Calculated properties

| Compound | Symmetry | Functional | Result | experiment |
|---|---|---|---|---|
| Rb$_{5}$BrF$_{4}$ | R$\bar{3}$m, no. 166 | HSE06 hybrid DFT | calculated E$_{g}$ (direct) 4.95 eV | - |
| lithium cadmium zinc phosphide Li$_{4}$Cd$_{3}$ZnP$_{4}$ | P$\bar{4}$3m, no. 215 | HSE06 hybrid DFT | calculated E$_{g}$ (direct) 1.65 eV | - |
| cesium thallium scandium fluoride Cs$_{2}$TlScF$_{6}$ | Fm$\bar{3}$m, no. 225 | HSE06 hybrid DFT | calculated E$_{g}$ (direct) 6.60 eV | - |
| magnesium chromium hafnium nitride MgCr$_{3}$HfN$_{5}$ | P$\bar{1}$, no. 2 | r2SCAN meta-GGA | calculated E$_{g}$ (direct) 1.31 eV | - |
| rubidium palladium hydride Rb$_{2}$PdH$_{2}$ | I4/mmm, no. 139 | HSE06 hybrid DFT | calculated E$_{g}$ (direct) 2.01 eV; ρ$_{calc}$ 3.81 g/cm3; energy above the lowest-energy combination of other phases -5 meV per atom | - |
| sodium lead fluoride Na$_{2}$PbF$_{6}$ | P$\bar{3}$1m, no. 162 | HSE06 hybrid DFT | calculated E$_{g}$ (direct) 5.51 eV | - |
| potassium calcium bromide KCaBr$_{3}$ | Cmcm, no. 63 | HSE06 hybrid DFT | calculated E$_{g}$ (direct) 5.79 eV | - |
| KNa(IO3)2 | R3 | HSE06 hybrid DFT | calculated E$_{g}$ (direct) 4.22 eV | - |
| Lu$_{3}$O$_{4}$Cl | Cm, no. 8 | HSE06 hybrid DFT | calculated E$_{g}$ (direct) 5.31 eV; ρ$_{calc}$ 8.63 g/cm3 | - |
| tetragonal CsAuBr3 perovskite | I4/mmm | HSE06 hybrid DFT | calculated E$_{g}$ (direct) 0.79 eV | optical gap 1.6 eV (distorted perovskite, optical reflectivity) |
| BePbGeO$_{4}$ | R3, no. 146 | r2SCAN meta-GGA | calculated E$_{g}$ (direct) 4.47 eV | - |
| cesium silver telluride CsAgTe | Cmcm, no. 63 | HSE06 hybrid DFT | calculated E$_{g}$ (direct) 2.83 eV | - |
| irarsite (IrAsS) | P2$_{1}$3, no. 198 | HSE06 hybrid DFT | calculated E$_{g}$ (direct) 2.86 eV | - |
| sodium niobium fluoride Na$_{2}$NbF$_{6}$ | P4$_{2}$/mnm, no. 136 | DFT (PBE) | calculated E$_{g}$ (direct) 0.36 eV | - |
| β-Mg3As2 | P-3m1 | HSE06 hybrid DFT | calculated E$_{g}$ (direct) 1.74 eV | Mg3As2 (cubic, Ia-3): band gap 2.6 eV |
| orthorhombic PbCsCl$_{3}$ | Pnma, no. 62 | HSE06 hybrid DFT | calculated E$_{g}$ (direct) 3.13 eV; bandgap calculated with spin–orbit coupling (SOC) 1.96 eV | - |